{"compound": "LiScS₂", "space_group": "#166", "method": "strained cells' stresses (r2SCAN)", "P-wave modulus (AMSET input) [GPa]": 111}
{"compound": "perovskite BaZrS₃", "method": "strained cells' stresses (r2SCAN+rVV10)", "P-wave modulus (AMSET input) [GPa]": 127}
{"compound": "Ca₂AsBr", "space_group": "#166", "method": "strained cells' stresses (r2SCAN+rVV10)", "P-wave modulus (AMSET input) [GPa]": 68}
{"compound": "AgCuZn2Au2Si2Te8", "space_group": "P-4", "system": "temperature: 600, bands: hse06, carriers: holes, doping: 19", "method": "strained cells' stresses (r2SCAN)", "P-wave modulus (AMSET input) [GPa]": 83}
{"compound": "changchengite (BiIrS)", "system": "temperature: 600, bands: hse06, carriers: holes, doping: 19", "method": "strained cells' stresses (r2SCAN+rVV10)", "P-wave modulus (AMSET input) [GPa]": 255}
{"compound": "Sb₂Te₃", "space_group": "#62", "system": "temperature: 600, bands: hse06, carriers: electrons, doping: 19", "method": "strained cells' stresses (r2SCAN+rVV10)", "P-wave modulus (AMSET input) [GPa]": 40}
{"compound": "Ba₃AlP₃", "space_group": "#64", "system": "temperature: 600, bands: hse06, carriers: holes, doping: 19", "method": "strained cells' stresses (r2SCAN)", "P-wave modulus (AMSET input) [GPa]": 71}
{"compound": "KP", "space_group": "#19", "method": "strained cells' stresses (r2SCAN)", "P-wave modulus (AMSET input) [GPa]": 36}
{"compound": "Ag₂CdSiS₄", "space_group": "#121", "method": "strained cells' stresses (r2SCAN)", "P-wave modulus (AMSET input) [GPa]": 86}
{"compound": "Ca₃Si₂P₄", "space_group": "#14", "method": "strained cells' stresses (r2SCAN+rVV10)", "P-wave modulus (AMSET input) [GPa]": 125}